Calculated properties

monoclinic C<sub>6</sub>H<sub>4</sub>Ag<sub>2</sub>N<sub>2</sub>O<sub>5</sub> [P2<sub>1</sub>/c], N monovacancy (VN), 4e site (0.26, 0.2, 0.68), in equilibrium with the decomposition products of the host; r2SCAN+rVV10 with HSE06 band edges (remark: further charges may be stable); formation energy with Fermi level in mid gap 0.87 eV
alpha-alumina, vacancy–Y defect pair (VO–YAl); HSE06 hybrid DFT; transition level above valence band (+2/+1) 3.35 eV; transition level below conduction band (+2/+1) 4.75 eV; transition level above valence band (+1/0) 4.29 eV; transition level below conduction band (+1/0) 3.81 eV; transition level above valence band (0/-1) 6.92 eV; transition level below conduction band (0/-1) 1.18 eV
orthorhombic AgAu<sub>4</sub>Pt [Cmmm], neutral Ag monovacancy (VAg), 36-atom supercell, referenced to the pure elements; HSE06 hybrid DFT (remark: doubtful: it includes the strain energy of another functional's geometry); defect formation energy 1.06 eV
orthorhombic HfN<sub>4</sub>Ti<sub>2</sub> [Cmcm]; HSE06 + spin-orbit coupling; undoped conductivity over relaxation time (300 K) 7.3 ×10¹⁸ per Ω m s; undoped conductivity over relaxation time (600 K) 9.4 ×10¹⁸ per Ω m s; undoped conductivity over relaxation time (900 K) 12 ×10¹⁸ per Ω m s
ZrTa5C2 [C2]; r2SCAN meta-GGA; net moment 0.00 μB per atom
monoclinic Ag<sub>4</sub>O<sub>3</sub> [C2/c]; r2SCAN meta-GGA; electrons per atom (filled shells, Ag 4d) 9.6; band centre from the Fermi level (filled shells, Ag 4d) -3.90 eV; electrons per atom (filled shells, O 2p) 5.0; band centre from the Fermi level (filled shells, O 2p) -4.32 eV
CsY2TlSe4 [P-6m2]; HLE16; theoretical smallest direct gap 2.977 eV
tetragonal CuLa<sub>3</sub>N [P4/mbm]; r2SCAN+rVV10; plasma frequency 3.17 eV; rms Fermi velocity 3.63 ×10⁵ m/s; resistivity times mean free path 18.7 ×10⁻¹⁶ Ω m²; lowest plasma frequency 2.63 eV; highest plasma frequency 4.03 eV; resistivity times mean free path along best axis 11.6 ×10⁻¹⁶ Ω m²
hexagonal AuNiP<sub>2</sub>Sr<sub>2</sub> [P-6m2]; r2SCAN meta-GGA; interband ε2 (3 eV) 5.9; interband ε2 (5 eV) 5.9
orthorhombic MgP<sub>2</sub>Sr<sub>2</sub> [Cmc2<sub>1</sub>]; r2SCAN+rVV10; highest phonon frequency 375 cm-1; highest longitudinal phonon frequency at gamma 375 cm-1; mean phonon frequency 185 cm-1; Debye temperature of the mean phonon frequency 355 K; widest phonon gap 18 cm-1; zero point energy 34.4 meV/atom
trigonal Ag<sub>2</sub>BaMgO<sub>8</sub>V<sub>2</sub> [P-3], Ba-site La (La<sub>Ba</sub>); r2SCAN with HSE06 band edges (remark: further charges may be stable); zero phonon line (hole capture at charge 0) 3.48 eV; relaxation energy (hole capture at charge 0) 0.95 eV; mean phonon energy (hole capture at charge 0) 68 meV; lower bound on the Huang Rhys factor (hole capture at charge 0) 14.0; emission peak if radiative (hole capture at charge 0) 2.53 eV
orthorhombic calcium fluoride, Ca-site Sc (ScCa); r2SCAN with HSE06 band edges; transition level above valence band (+1/0) 7.84 eV; transition level below conduction band (+1/0) 2.18 eV; transition level above valence band (0/-1) 9.30 eV; transition level below conduction band (0/-1) 0.72 eV; transition level above valence band (-1/-2) 9.91 eV
hexagonal Al<sub>3</sub>AuIrNiZr<sub>3</sub> [P-6]; r2SCAN meta-GGA; volume 17.3 Å³ per atom
orthorhombic GePd<sub>2</sub>Y [Pnma], (110)-oriented surface; r2SCAN meta-GGA; surface energy 1.28 J/m²
tetragonal Li<sub>2</sub>Se<sub>4</sub>SnSr [I-42m], (100)-oriented surface, film thickness 7.0 Å; r2SCAN meta-GGA; theoretical band gap 2.63 eV
tetragonal O<sub>10</sub>Re<sub>2</sub>Ti<sub>3</sub> [P4<sub>2</sub>/mnm]; r2SCAN+U; energy of formation -2.61 eV per atom
R-3m MoB2(10-11) on P3121 Te(10-10); r2SCAN+rVV10; shortest distance across 2.23 Å; interface dipole -0.120 eV
CdZn2SeTe2 [C222], neutral Li interstitial, 24-atom cell, from the pure elements; DFT (PBEsol); defect formation energy -0.33 eV
rhombohedral IrO<sub>6</sub>Sr<sub>4</sub> [R-3c], (13-41)-oriented surface; r2SCAN meta-GGA (remark: may be polar); surface energy 1.14 J/m²
monoclinic Ag<sub>2</sub>Cr<sub>2</sub>O<sub>6</sub>Pd [C2/m]; r2SCAN+U; mean Bader basin volume (Ag) 22.3 Å³; mean Bader basin volume (Pd) 11.0 Å³; mean Bader basin volume (Cr) 7.7 Å³; mean Bader basin volume (O) 12.1 Å³
trigonal BiInTe [P-3m1]; r2SCAN meta-GGA; shear modulus 11 GPa; Young's modulus 26 GPa
tetragonal ordered Ti<sub>0.8</sub>Zr<sub>0.2</sub> [I4/m]; HSE06 hybrid DFT; elastic constant C33 151.1 GPa; elastic constant C44 78.38 GPa; Poisson's ratio (Hill average) 0.299; longitudinal speed of sound in a polycrystal 5.913 km/s; transverse speed of sound in a polycrystal 3.168 km/s; elastic Debye temperature 398.6 K
rhombohedral HgK<sub>4</sub>P<sub>2</sub> [R-3m], at 300 kelvin; r2SCAN+rVV10; lattice thermal conductivity 1.5 W/(m K); isotopically pure lattice thermal conductivity 1.5 W/(m K); lattice thermal conductivity in 100 nm grains 1.0 W/(m K); lattice thermal diffusivity 1.3 mm²/s; isochoric heat capacity 1.14 MJ/(m³ K); heat capacity weighted anharmonic linewidth percent of frequency 3.8
orthorhombic Ag<sub>2</sub>SSe<sub>2</sub>Sn [Cmc2<sub>1</sub>], hole carriers; r2SCAN + spin-orbit coupling (remark: The undoped crystal's own electrons and holes change the coefficient by 10 μV/K or more up to 10¹⁸ per cm³ at 300 K, up to 10¹⁹ at 600 K and up to 10²⁰ at 900 K, and the second set's often at heavier doping and lower temperature too. Those values, of which some even have their sign reversed, hang on the gap, and on giving electrons and holes the same relaxation time. r2SCAN usually makes a gap too narrow. HSE06 gives these bands a gap of 0.80 eV); Seebeck coefficient at 300 K (doping 1e+18 per cm³) 531 μV/K; Seebeck coefficient at 300 K (doping 1e+19 per cm³) 386 μV/K; Seebeck coefficient at 300 K (doping 1e+20 per cm³) 200 μV/K; Seebeck coefficient at 300 K (doping 1e+21 per cm³) 73 μV/K
monoclinic ordered Sn<sub>0.5</sub>Ge<sub>0.5</sub>Se<sub>0.75</sub>Te<sub>0.25</sub> [Pm], +4.5% axial strain along [010] at fixed cross-section; r2SCAN+rVV10; lowest optical phonon at the zone centre (negative if imaginary) 27.87 cm⁻¹
hexagonal AgP<sub>2</sub>Rb<sub>5</sub> [P6<sub>3</sub>/mmc], neutral Ag monovacancy (VAg); r2SCAN meta-GGA; change of the net moment by a vacancy 0.97 μB
hexagonal Co<sub>17</sub>Ir<sub>3</sub>Th<sub>4</sub> [P-62m]; r2SCAN meta-GGA; largest atomic moment 1.87 μB; magnetisation 0.89 T; size of the spin polarisation at Fermi level 62 %; lead of parallel spins over the best other order 63 meV per magnetic atom
Cmcm InVO4(011) on Pa-3 RuS2(100); r2SCAN+rVV10; work of separation 0.953 J/m²; shortest distance across 2.09 Å; interface dipole 0.685 eV
trigonal Ag<sub>2</sub>BaMnO<sub>8</sub>V<sub>2</sub> [P-3]; r2SCAN+U; field gradient Vzz (Mn) -1.37 ×10²¹ V/m²; field gradient's asymmetry (Mn) 0.00; quadrupole coupling size (Mn) 11.0 MHz; highest NQR line (Mn) 3.29 MHz; field gradient Vzz (V) 0.186 ×10²¹ V/m²; field gradient's asymmetry (V) 0.00
orthorhombic Al<sub>4</sub>Cu<sub>2</sub>Ir [Cmmm]; r2SCAN meta-GGA; density of states within about 0.4 eV of the Fermi level 0.203 states/eV per atom
monoclinic C<sub>2</sub>H<sub>9</sub>N<sub>4</sub>O<sub>4</sub>P [Cc], 3 GPa; revPBE0; theoretical band gap 7.25 eV
tetragonal O<sub>4</sub>TiV [I4<sub>1</sub>md]; WC; net moment 0.17 μB per atom